First-principles data

## Ti3Ta2C4 (C2/m)
the bands' velocities (r²SCAN, with PBEsol's spin-orbit correction) results
plasma frequency (r2SCAN, with any SOC correction): 2.89 eV

## ordered HfGe1.5Si0.5 (Pmma, no. 51)
the bands' velocities (r²SCAN, with PBEsol's spin-orbit correction) results
plasma frequency (r2SCAN, with any SOC correction): 3.90 eV